Rh6In2Sn3B2 (space group P-62m)
functional: r2SCAN
states at Fermi level with spin-orbit coupling: 0.30 per eV per atom

rhombohedral AlZnAsSe (space group R3m), T/K = 300
functional: r2SCAN
lattice thermal conductivity (a): 19 W/(m K)
lattice thermal conductivity (b): 19 W/(m K)
lattice thermal conductivity (c): 16 W/(m K)

Nb3Ir (space group Pm-3n)
functional: rev-vdW-DF2
longitudinal speed of sound: 5.66 km/s
transverse speed of sound: 3.00 km/s
Debye temperature: 384 K
measured: Debye temperature = 409 K (A15)

rhombohedral MoZr₄C₅ (space group R3m), nonmagnetic calculation
functional: r2SCAN
density: 6.94 g/cm³
cohesive energy: 7.43 eV/atom
states at Fermi level: 0.112 per eV per atom

monoclinic Sn₂MnF₆ (space group C2/c)
functional: r2SCAN+U+rVV10
site moments (Mn): 4.18 μB

Sr₂B₂O₅ (101)/Ta₃N₅ (001) heterojunction
functional: r2SCAN+rVV10 with HSE06 band edges
valence offset (film less substrate): -2.34 eV
conduction offset (film less substrate): 1.59 eV

AcLaS4 (space group Cm), (010) surface, 10.3 Å film
functional: HSE06
mean distance to the nearest neighbour: 2.588 Å
distance between the film's outermost nuclei: 7.955 Å
shortest distance between two atoms: 2.109 Å

orthorhombic Zn₂Au₃ (space group Immm)
functional: PBEsol
lowest optical phonon at the zone centre (negative if imaginary): 50.30 cm⁻¹

Ca6PdO8 (space group Fm-3m)
functional: r2SCAN
energy above hull: 0.0 meV/atom
cohesive energy: 5.35 eV/atom
density: 3.76 g/cm³

monoclinic MnTl₂I₂Br₄ (space group C2/m)
functional: r2SCAN+U+rVV10
states at the Fermi level: 0.026 per eV per atom

monoclinic SnSiSe₃ (space group P2₁/c)
functional: r2SCAN+rVV10
electrons per atom (filled shells, Sn 5s): 1.9
band centre from the valence band top (filled shells, Sn 5s): -5.36 eV
electrons per atom (filled shells, Sn 5p): 1.7
electrons per atom (filled shells, Si 3p): 2.3
electrons per atom (filled shells, Se 4p): 4.5
band centre from the valence band top (filled shells, Se 4p): -2.71 eV

monoclinic SrBa₂Sb₂ (space group P2₁/c), (100) face, Sr termination above Sb, from the bulk band edges
functional: HSE06
surface electron affinity: 1.98 eV

trigonal HfRb₂As₂S₆ (space group P3̄)
functional: r2SCAN+rVV10
mean Bader basin volume (Rb): 27.4 Å³
mean Bader basin volume (Hf): 12.4 Å³
mean Bader basin volume (As): 19.7 Å³
mean Bader basin volume (S): 30.6 Å³

monoclinic TaTiLaO₆ (space group C2)
functional: r2SCAN
remark: signs depend on the cell's orientation
second-harmonic coefficient (d23): 1.89 pm/V
second-harmonic coefficient (d22): -1.22 pm/V
second-harmonic coefficient (d14): -0.79 pm/V
second-harmonic coefficient (d16): 0.57 pm/V

Mo8Fe (space group I4/mmm)
functional: r2SCAN
remark: metallic, and in good metals electrons carry most of the heat
bulk over shear modulus: 2.18
longitudinal sound speed: 6.43 km/s
transverse sound speed: 3.43 km/s
mean sound speed: 3.83 km/s
Debye temperature: 459 K
minimum lattice thermal conductivity: 1.2 W/(m K)

tetragonal CuAgSr₂O₄ (space group P4/mmm)
functional: r2SCAN
mean on site force constant (Ag): 169 N/m
mean on site force constant (Sr): 104 N/m
mean on site force constant (Cu): 264 N/m
mean on site force constant (O): 115 N/m

RuSe₂ (100)/cubic CdS (100) heterojunction
functional: r2SCAN+rVV10 with HSE06 band edges
valence offset (film less substrate): 0.766 eV
conduction offset (film less substrate): -0.118 eV

C4H10NO5P (space group P-1)
functional: r2SCAN+rVV10
electron mass (at 11° from [011]): 9.8 m_e
electron mass (at 7° from a): 13 m_e
electron mass (at 11° from [01−1]): 33 m_e

monoclinic Al₂Au₈V (space group Cm)
functional: r2SCAN
states at the Fermi level: 0.34 per eV per atom

monoclinic Ta₂O₅ (space group C2/m)
functional: r2SCAN
mean Bader charge (Ta): 2.98 e
mean Bader charge (O): -1.19 e

monoclinic Cr₃₂N₃ (space group P2/m)
functional: r2SCAN
magnetisation: 0.044 T
spin polarisation at Fermi level: -27 %

tetragonal Al₄Ni₁₅Ti (space group P4/mmm)
functional: r2SCAN
calculated band gap: 0.00 eV

Na3AgO2 (space group Ibam), Ag vacancy
functional: r2SCAN with HSE06 band edges
remark: further charges may be stable
zero phonon line (electron capture at charge 0): 1.41 eV
relaxation energy (electron capture at charge 0): 0.52 eV
mean phonon energy (electron capture at charge 0): 38 meV
lower bound on the Huang Rhys factor (electron capture at charge 0): 13.5
classical barrier to nonradiative capture (electron capture at charge 0): 0.38 eV
emission peak if radiative (electron capture at charge 0): 0.89 eV

rhombohedral OsCsF₆ (space group R3̄), -3% [11̄00] uniaxial strain
functional: GAM
largest spin moment on one atom: 2.206 μB
energy relative to the unstrained cell: 0.893 meV/atom
uniaxial stress, positive in tension: -0.555 GPa

orthorhombic Ga₂Pd₂GdSi (space group Cmmm)
functional: HSE06
calculated band gap: 0.00 eV

orthorhombic NaHSe (space group Ama2)
functional: RS-DDH
calculated band gap: 4.94 eV

monoclinic Y₃GdO₆ (space group C2), Mössbauer signal from 155Gd nuclei
functional: r2SCAN
mean isomer shift against a source in SmPd3: 0.48 mm/s

Pm-3m LaAlO3(100) on P4/nmm SnO(001)
functional: r2SCAN+rVV10 with HSE06 band edges
valence offset (film less substrate): -3.23 eV
conduction offset (film less substrate): 1.40 eV

tetragonal VMn₂F₆ (space group P4₂/mnm), T/K = 300
functional: r2SCAN+U
median free path (heat carriers): 17 nm
median speed (heat carriers): 2.8 km/s
median lifetime (heat carriers): 5.6 ps

monoclinic C₁₄H₁₀ClN₃Pt (space group C2/c)
functional: r2SCAN+rVV10
formation energy: -0.01 eV per atom

CsNaTiF6 (space group Pbcm)
functional: r2SCAN
shear modulus: 12.9 GPa
Young's modulus: 34.0 GPa
Poisson ratio: 0.32
density: 3.53 g/cm³
hydrostatic bulk modulus: 31.2 GPa
universal anisotropy index: 0.85

rhombohedral HgMgO₂ (space group R3̄m), hole carriers
functional: HSE06+SOC
Seebeck coefficient at 900 K (doping 1e+18 per cm³): 828 μV/K
Seebeck coefficient at 900 K (doping 1e+19 per cm³): 630 μV/K
Seebeck coefficient at 900 K (doping 1e+20 per cm³): 432 μV/K
Seebeck coefficient at 900 K (doping 1e+21 per cm³): 243 μV/K